Calculated properties

m-ZrO2, Si at the Zr position paired with Ti at the Zr position by PBE0 (remark: some electrons of Si_Zr–Ti_Zr(-2) may be the host's own; some electrons of Si_Zr–Ti_Zr(-3) may be the host's own) → transition level above valence band (-2/-3) 5.46 eV
C6H4N2O4 [P2_1/c] by r2SCAN+rVV10 → electrons per atom (filled shells, N 2p) 1.9, band centre from the valence band top (filled shells, N 2p) -7.02 eV
GdSnS [P4/nmm] by r2SCAN meta-GGA (remark: without LO-TO splitting) → top optical phonon 336 cm⁻¹
2H-AgFeO2 [P63/mmc] by r2SCAN+U → rms displacement along one axis at 0 K (Ag) 0.041 Å, rms displacement along one axis at 0 K (Fe) 0.040 Å, rms displacement along one axis at 0 K (O) 0.053 Å
LaTaRu2 [P4/mmm] by r2SCAN meta-GGA → absorption of a small sphere in water (400 to 700 nm) 11 μm²/μm³, absorption of a small sphere in water (700 to 1350 nm) 4.0 μm²/μm³
C22H4F10N4O2 [P-1] by r2SCAN+rVV10 → energy of formation -0.44 eV per atom
a-(MgO)₀.₅₇₉(Al₂O₃)₀.₂₂₄(B₂O₃)₀.₀₉₂(SiO₂)₀.₁₀₅ by r2SCAN+rVV10 (remark: a learned potential made the glass) → harmonic heat capacity (100 K) 0.267 J/(g K), harmonic heat capacity (150 K) 0.455 J/(g K), harmonic heat capacity (200 K) 0.613 J/(g K), harmonic heat capacity (250 K) 0.741 J/(g K), harmonic heat capacity (300 K) 0.841 J/(g K), harmonic heat capacity (400 K) 0.981 J/(g K)
Fr2LaAgBr6 [Fm-3m] by r2SCAN meta-GGA → lattice constant a 11.55 Å
FeHfN2 [P3m1] by r2SCAN meta-GGA → volume 11.9 Å³ per atom
RbTlGeSe2S [C2/m] by r2SCAN+rVV10 → energy above hull 0.0 meV/atom, cohesive energy 3.39 eV/atom, density 5.05 g/cm³, formation energy with spin-orbit coupling -0.750 eV/atom
NaTl3Np2S6 [C2/m] by r2SCAN+rVV10 → mean Bader charge (Na) 0.86 e, mean Bader charge (Tl) 0.60 e, mean Bader charge (Np) 2.01 e, mean Bader charge (S) -1.12 e
IrIn2Ga [I4_1/amd] by r2SCAN meta-GGA → field gradient Vzz (In) -48.5 ×10²¹ V/m², field gradient's asymmetry (In) 0.00, quadrupole coupling size (In) 905 MHz, highest NQR line (In) 151 MHz, field gradient Vzz (Ga) -27.4 ×10²¹ V/m², field gradient's asymmetry (Ga) 0.00
Ba2SrS3 [P-3m1], electrons by HSE06 with spin–orbit coupling → Seebeck coefficient at 900 K (doping 1e+18 per cm³) -642 μV/K, Seebeck coefficient at 900 K (doping 1e+19 per cm³) -444 μV/K, Seebeck coefficient at 900 K (doping 1e+20 per cm³) -250 μV/K, Seebeck coefficient at 900 K (doping 1e+21 per cm³) -87 μV/K
Rb3PbNp2O9 [P-3m1] by r2SCAN+U → sizes of spin moments (with spin-orbit coupling, Np) 1.17 μB
B27 TiSi, strained +2.25% in shear between [100] and [010] by CHGNet 0.3.0 (machine-learned potential) → lowest optical phonon at the zone centre (negative if imaginary) 122.4 cm⁻¹
Ge in place of Ga at the interface of Pd(001) on GaN(0001), 1.42×10¹⁴ per cm² by HSE06 hybrid DFT (remark: a lone dopant may differ; an idealized interface; the same calculation in r2SCAN failed its lab check on Si and Ge) → energy relative to the main interface site (in place of Ga, in the interior of GaN) 1.73 eV, energy relative to the main interface site (in place of Ga, in the third atomic layer of GaN) 0.30 eV, energy relative to the main interface site (in place of Ga, in the first atomic layer of GaN) 0.00 eV